Crystal  Symmetry  Case  Functional  Remark  N(E) within ~0.2 eV of E_F [states/eV per atom]
CSi3  R3m  -  r²SCAN  -  0.133
NaPoSe2  I41/amd  -  TM  -  0.227
ordered MgIn0.75Ga0.25  P4/mmm  -  r²SCAN  -  0.335
SrYAg2  P4/mmm  on the lattice of SrCaAg2  GGA-PBEsol  doubtful: the average over energy may be far from the value at the Fermi level itself, and can even change the other way  0.847